DFT results

tetragonal Cd4Te2SeS (#121), Te vacancy / r2SCAN+rVV10 with HSE06 band edges (remark: further charges may be stable) / (+2/0) thermodynamic transition level above the valence band edge 0.73 eV / (+2/0) thermodynamic transition level below the conduction band edge 0.65 eV
ZnInGaO4 (R3m), Au on Zn's site / hybrid DFT (HSE06) / (+2/+1) thermodynamic transition level above the valence band edge 0.37 eV / (+2/+1) thermodynamic transition level below the conduction band edge 2.66 eV / (+1/0) thermodynamic transition level above the valence band edge 1.94 eV / (+1/0) thermodynamic transition level below the conduction band edge 1.09 eV / (0/-1) thermodynamic transition level above the valence band edge 2.41 eV / (0/-1) thermodynamic transition level below the conduction band edge 0.62 eV
MgMo3S4 (P-1), S vacancy, site 2i at 0.4 0.21 0.14 / DD-RSH-CAM / (0/-1) thermodynamic transition level above the valence band edge 1.35 eV / (0/-1) thermodynamic transition level below the conduction band edge 0.53 eV / (-1/-2) thermodynamic transition level above the valence band edge 1.84 eV / (-1/-2) thermodynamic transition level below the conduction band edge 0.03 eV
tetragonal CdZnGe2P4 (#82), Al atom occupying a Ge lattice site, 2d position, fractional coordinates 0, 0.5, 0.75 / hybrid DFT (HSE06) / (0/-1) thermodynamic transition level above the valence band edge 0.03 eV / (0/-1) thermodynamic transition level below the conduction band edge 1.82 eV
triclinic BaY2Si2O7F2 (#2), Zr atom occupying an Y lattice site, crystallographic site 2i, (x, y, z) = (0.17, 0.2, 0.62) / r2SCAN with HSE06 band edges / (+1/0) thermodynamic transition level above the valence band edge 5.12 eV / (+1/0) thermodynamic transition level below the conduction band edge 1.81 eV / (0/-1) thermodynamic transition level above the valence band edge 6.14 eV / (0/-1) thermodynamic transition level below the conduction band edge 0.79 eV
trigonal Li3HoSb2 (#164), Sb self-interstitial / r2SCAN with HSE06 band edges (remark: further charges may be stable; 4f levels left out) / (0/-1) thermodynamic transition level above the valence band edge 0.01 eV / (0/-1) thermodynamic transition level below the conduction band edge 0.13 eV
tetragonal SrZnPF (#129), Fe atom occupying a Zn lattice site / hybrid DFT (HSE06) / (+1/0) thermodynamic transition level above the valence band edge 0.42 eV / (+1/0) thermodynamic transition level below the conduction band edge 1.29 eV / (0/-1) thermodynamic transition level above the valence band edge 1.47 eV / (0/-1) thermodynamic transition level below the conduction band edge 0.24 eV
m-hafnia, pair made of a N interstitial and a N interstitial / DFT (r2SCAN) / (+4/+2) thermodynamic transition level above the valence band edge 0.16 eV / (+2/0) thermodynamic transition level above the valence band edge 0.97 eV / (0/-1) thermodynamic transition level above the valence band edge 2.59 eV / (-1/-2) thermodynamic transition level above the valence band edge 2.65 eV
monoclinic zirconium dioxide (#14), pair made of a F atom occupying an O lattice site and a F atom occupying an O lattice site / hybrid DFT (HSE06) (remark: at or just beyond a band edge in HSE06) / (0/-1) thermodynamic transition level above the valence band edge 5.22 eV / (0/-1) thermodynamic transition level below the conduction band edge -0.01 eV
tetragonal MgHgZn2Se4 (#121), Li atom occupying a Mg lattice site / r2SCAN+rVV10 with HSE06 band edges / (+1/-1) thermodynamic transition level above the valence band edge 0.26 eV / (+1/-1) thermodynamic transition level below the conduction band edge 1.72 eV
tetragonal SnGeO4 (#109), Al atom occupying a Sn lattice site / r2SCAN with HSE06 band edges (remark: further charges may be stable) / (0/-1) thermodynamic transition level above the valence band edge 0.93 eV / (0/-1) thermodynamic transition level below the conduction band edge 2.13 eV
tetragonal MgCd2ZnTe4 (#82), Al atom occupying a Mg lattice site / DD-RSH-CAM / (+1/0) thermodynamic transition level above the valence band edge 2.60 eV / (+1/0) thermodynamic transition level below the conduction band edge 0.02 eV / (0/-1) thermodynamic transition level above the valence band edge 2.61 eV / (0/-1) thermodynamic transition level below the conduction band edge 0.01 eV